Computed values

formula & symmetry & case & theory & remark & result \\
\hline
YSc3O8 & Cm & - & HSE06 & - & min. optical phonon freq. at Γ (imag. as negative) 154.4 cm^-1 \\
MnFe2Ni & I4/mmm & +1% biaxial strain in the (001) plane & r2SCAN & doubtful: it relaxed to a cell whose proportions differ from the given one's by over 8% & min. optical phonon freq. at Γ (imag. as negative) 175.0 cm^-1 \\
InSbS4 & P2/m & -1% [010] uniaxial strain & MACE-MPA-0+D3(BJ) (machine-learned potential) & doubtful: it relaxed to a cell whose proportions differ from the given one's by over 8% & min. optical phonon freq. at Γ (imag. as negative) 74.59 cm^-1 \\
AgIn5S8 & P-42m & - & PBEsol & - & min. optical phonon freq. at Γ (imag. as negative) 40.91 cm^-1 \\
ScCuS2 & P-42_1m & - & PBEsol & - & min. optical phonon freq. at Γ (imag. as negative) 89.23 cm^-1 \\
Rh2ZnIn & P4/mmm & (110)-plane biaxial strain: +2%, cell clamped out of plane & PET-OMat-S (machine-learned potential) & - & min. optical phonon freq. at Γ (imag. as negative) 104.2 cm^-1 \\
Ba2Au & R-3m & - & PBEsol & - & min. optical phonon freq. at Γ (imag. as negative) 59.99 cm^-1; phonon-limited basal-plane resistivity at room temperature 45.56 uOhm cm; phonon-induced electrical resistivity in the c direction at room temperature 41.39 uOhm cm; λep 0.358; electron mean free path at room temperature 5.665 nm \\
TaTiVSi6 & Fmm2 & - & PET-OMAD-S (machine-learned potential) & - & min. optical phonon freq. at Γ (imag. as negative) 101.4 cm^-1 \\
RuW3Ni2Ag2Al8 & Fmmm & - & PBEsol & - & min. optical phonon freq. at Γ (imag. as negative) 72.07 cm^-1 \\
KMgBiBr6 & P312 & - & HSE06 & - & min. optical phonon freq. at Γ (imag. as negative) 29.38 cm^-1 \\
YRuIr & Imma & -3% biaxial strain in the (001) plane & PBEsol & - & min. optical phonon freq. at Γ (imag. as negative) 72.62 cm^-1 \\
V4GaGe & P4/mmm & +2% biaxial strain parallel to (001) & HSE06 & - & min. optical phonon freq. at Γ (imag. as negative) 129.3 cm^-1 \\
ZrNi3B & Pm-3m & - & LDA & - & min. optical phonon freq. at Γ (imag. as negative) -114.2 cm^-1 \\
VSe2 & P6_3/mmc & same cell size and shape as VS2 & r2SCAN+D3(BJ) & - & min. optical phonon freq. at Γ (imag. as negative) 41.12 cm^-1 \\
CaPdO3 & P6_322 & - & SevenNet-l3i5 (machine-learned potential) & - & min. optical phonon freq. at Γ (imag. as negative) 98.60 cm^-1 \\
ThNBr & P4/nmm & (001)-plane biaxial strain: -1.5%, cell clamped out of plane & PET-OMat-S (machine-learned potential) & doubtful: it relaxed to a cell whose proportions differ from the given one's by over 8% & min. optical phonon freq. at Γ (imag. as negative) 65.96 cm^-1 \\